When monoclinic NiAu3Sn6 (space group P2_1/c) is calculated with r2SCAN meta-GGA, the energy above the convex hull is 62 meV per atom, the cohesive energy is 3.52 eV/atom, the DOS(EF) is 0.39 per eV per atom, the bare Sommerfeld coefficient is 9.3 mJ/(mol K²), the mass density is 10.09 g/cc and the formation energy per atom including spin-orbit coupling is -0.078 eV/atom.